First-principles data

MnW₃V₈ (P4̄m2) | GGA-PBEsol | energy relative to the composition-weighted average of WV₂ and MnV₂ in their Fd3̄m forms 34.38 meV/atom | Poisson's ratio (Voigt–Reuss–Hill average) 0.330 | vL (polycrystal) 5.707 km/s | speed of sound (shear waves, polycrystal) 2.873 km/s | Debye temperature ΘD from the average sound velocity 402.0 K